## AsPSe<sub>4</sub> (C2/c)
r2SCAN+rVV10 results
formation energy relative to the convex hull: 112 meV atom⁻¹
crystal binding energy relative to isolated atoms: 2.88 eV atom⁻¹
D<sub>calc</sub>: 3.96 g/cm³

## CsPbRhCl<sub>6</sub> (P312)
r2SCAN+rVV10 results
formation energy relative to the convex hull: 97 meV atom⁻¹
crystal binding energy relative to isolated atoms: 3.32 eV atom⁻¹
D<sub>calc</sub>: 3.58 g/cm³
formation energy E<sub>f</sub> calculated with spin–orbit coupling (SOC): -1.336 eV atom⁻¹